formula, method, remark, Cahill-Pohl minimum thermal conductivity at 300 K [W/mK], Cahill minimum lattice thermal conductivity κ_min at high temperature [W/mK], longitudinal acoustic (LA) sound velocity vLA [km/s], transverse acoustic velocity [km/s]
amorphous Se37Ge26Te19Si18, r2SCAN+rVV10, a learned potential made the glass; its conductivities tend to be high, 0.30, 0.31, 2.55, 1.41
"amorphous TiO2-Nb2O5-Al2O3-La2O3 (12 mol% Nb2O5, 8.9 mol% Al2O3 and 5.7 mol% La2O3, balance TiO2)", r2SCAN+rVV10, a learned potential made the glass, 1.1, 1.3, 6.16, 3.22
amorphous SiO2-doped In2O3 (21.4 mol% SiO2), r2SCAN+rVV10, a learned potential made the glass, 0.86, 0.95, 4.73, 2.39
"amorphous SnO2-Ga2O3-ZnO (15.6 mol% Ga2O3 and 10.4 mol% ZnO, balance SnO2)", r2SCAN+rVV10, a learned potential made the glass, 1.0, 1.1, 5.37, 2.81
amorphous C0.95H0.05 (3.457 g/cc), r2SCAN+rVV10, a learned potential made the glass; the glass is under strong stress, 1.8, 7.1, 17.5, 11.1
amorphous Sb36Ge8Te56, r2SCAN+rVV10, a learned potential made the glass; its conductivities tend to be high, 0.24, 0.24, 2.24, 1.20
"amorphous TiO2-Nb2O5-Bi2O3-SiO2 (14.1 mol% Nb2O5, 8.6 mol% Bi2O3 and 6.1 mol% SiO2, balance TiO2)", r2SCAN+rVV10, a learned potential made the glass, 0.96, 1.1, 5.00, 2.72
amorphous Te63Si32Se5, r2SCAN+rVV10, a learned potential made the glass; its conductivities tend to be high, 0.23, 0.24, 2.20, 1.22